Crystal, Symmetry, System, Functional, Remark, Formation energy with Fermi level in mid gap [eV]
hexagonal lanthanum oxide, -, "O(i), in the growth that favours it most", r2SCAN with HSE06 band edges, -, 0.44
Ba2MgSi2O7, C2/c, "Al on Si's site, in the growth that favours it most", r2SCAN with HSE06 band edges, further charges may be stable, 0.34
ZnY2Se4, #227, "F(Se), in the growth that favours it most", r2SCAN+rVV10 with HSE06 band edges, -, -0.10
BaAuSF, Cmme, "Au vacancy, in the growth that favours it most", r2SCAN with HSE06 band edges, -, -0.21